First-principles data

r2SCAN with spin-orbit coupling gives BaCu2SnS4 in P3121 a r2SCAN spin splitting at the valence band maximum of 33 meV, a r2SCAN k-linear spin-splitting coefficient at the VBM of 0.33 eV Å, a relative weight of the Rashba component in the r2SCAN valence-band-edge spin texture of 0.00 %, a proportion of spin along one axis at the top of the valence band (r2SCAN meta-GGA) of 100 % and an overall single-axis fraction of the VBM spin texture (r2SCAN) of 100 %.
DFT (r2SCAN) gives Sr4SnO6 in R-3c a 11 component of the elastic stiffness tensor in Voigt notation of 152 GPa, a 12 component of the elastic stiffness tensor in Voigt notation of 66.1 GPa, a 13 component of the elastic stiffness tensor in Voigt notation of 54.6 GPa, a 33 component of the elastic stiffness tensor in Voigt notation of 235 GPa, a 44 component of the elastic stiffness tensor in Voigt notation of 53.5 GPa and a 14 component of the elastic stiffness tensor in Voigt notation of 5.7 GPa.
DFT (r2SCAN) gives intermetallic SrAl₂ in P4/nmm, No. 129 an average QTAIM atomic volume of Sr of 22.5 Å3 and an average QTAIM atomic volume of Al of 28.1 Å3.
PBE0 predicts that a vacancy of Hf next to interstitial H in HfZrO4 in Pc (an ordered alloy) (remark: v_Hf–H_i(-5) may not be converged) has a (3-/5-) level relative to the valence band maximum of 5.44 eV.